Calculated properties

crystal & space group & method & result \\
\hline
cadmium telluride (CdTe) & P-3m1, #164 & r2SCAN+D3(BJ) & unit-cell volume (4 atoms) 134.5 Å³ \\
Nb3Au & P4/mmm & DFT (r2SCAN) & unit cell volume (4 atoms) 71.33 Å³ \\
AlInNSb & R3m, #160 & DFT (LDA) & unit cell volume (hexagonal axes, 12 atoms) 250.0 Å³ \\
SiGe & P3m1, #156 & hybrid DFT (HSE06) & cell volume 426.2 Å³; number of atoms in the cell 20; volume per atom 21.31 Å³ \\
GaSc8YS10 & P-1, #2 & DFT (r2SCAN) & cell volume V (Z = 1) 405.6 Å³ \\
Nb2LiKSe6 & R3, #146 & DFT (LDA) & conventional cell volume (hexagonal axes) 801.5 Å³; number of atoms in the cell 30 \\
Ca7Mg2N6 & C2/m & r2SCAN+U & unit cell volume (Z = 2) 468.0 Å³ \\
Be2Zn23S24 & P1, #1 & DFT (r2SCAN) & cell volume 935.4 Å³; number of atoms in the cell 49 \\
RuW6C7 & P-6m2, #187 & DFT (r2SCAN) & unit cell volume 144.6 Å³; number of atoms in the cell 14 \\
Ga2Mn2Si & P-3m1, #164 & SevenNet-0 (machine-learned potential) & conventional cell volume 70.71 Å³; number of atoms in the cell 5 \\
Ru2CaS4O2 & C2, #5 & DFT-PBEsol & unit cell volume 292.1 Å³; number of formula units Z 2; volume per atom 16.23 Å³ \\
PuKRbBr6 & Cc, #9 & r2SCAN+U & unit cell volume 1307 Å³; number of atoms in the cell 36 \\
AlInPSb & R3m, #160 & SevenNet-l3i5 (machine-learned potential) & unit cell volume (hexagonal axes) 332.6 Å³; number of atoms in the cell 12 \\
BaSr3H4I4 & P4mm & r2SCAN+rVV10 & volume of the unit cell 313.7 Å³; number of atoms in the cell 12 \\
Ca2GeAl & Cmcm, #63 & MS-B86bl & unit-cell volume (16 atoms) 395.7 Å³; volume per atom 24.73 Å³ \\
KIn2Cu3P2 & R-3m & hybrid DFT (HSE06) & unit cell volume (hexagonal axes) 508.6 Å³; number of atoms in the cell 24 \\
Y5ScZn6 & Immm & DFT (r2SCAN) & cell volume (Z = 2) 526.2 Å³ \\
Ba3Sc2Cu2O5Se2 & I4/mmm & DFT (r2SCAN) & conventional cell volume 485.6 Å³; number of formula units Z 2 \\
C4H8N2O2Se & P-1, #2 & HSE06+D3 & cell volume 336.3 Å³; number of formula units Z 2; volume per atom 9.891 Å³ \\
InNi2Ti2 & P4_2/mnm, #136 & DFT (r2SCAN) & conventional cell volume 294.4 Å³; number of atoms in the cell 20 \\
TiZrSr2O6 & P4/mmm, #123 & DFT-PBEsol & unit cell volume 129.7 Å³; number of atoms in the cell 10 \\
Ba2MgP2 & Cmc21 & PET-MAD-S 1.6 (machine-learned potential) & unit-cell volume 612.3 Å³; number of formula units Z 4 \\
BiSb3Se4Te2 & Pm, #6 & r2SCAN+D3(BJ) & unit cell volume 295.5 Å³; number of formula units Z 1; volume per atom 29.55 Å³ \\
Ni2LiCl6 & Fdd2, #43 & DFT-PBE & cell volume 1528 Å³; number of formula units Z 8 \\
W4Ta & I4/m, #87 & r2SCAN+SOC & cell volume (Z = 2) 162.6 Å³ \\
Ta2Zr3C5 & R-3m, #166 & DFT (r2SCAN) & unit cell volume (hexagonal axes) 365.7 Å³; number of atoms in the cell 30; volume per atom 12.19 Å³ \\
RhRuMgSi & F-43m, #216 & DFT (r2SCAN) & cell volume 209.7 Å³; number of atoms in the cell 16; volume per atom 13.10 Å³ \\
Al2NAs & R-3m & DFT-PBEsol & unit cell volume (hexagonal axes, Z = 6) 366.8 Å³; volume per atom 15.28 Å³ \\
YRbGeSe3 & P2_1/m, #11 & r2SCAN+rVV10 & unit cell volume 365.8 Å³; number of atoms in the cell 12 \\
ThCsBr3ClF & Pnma, #62 & r2SCAN+rVV10 & unit cell volume 1079 Å³; number of formula units Z 4 \\
rock-salt TiC & Fm-3m & DFT (LDA) & volume of the conventional unit cell (8 atoms) 77.43 Å³ \\
AlGaGd & Imm2, #44 & DFT (r2SCAN) & unit cell volume 250.2 Å³; number of formula units Z 4 \\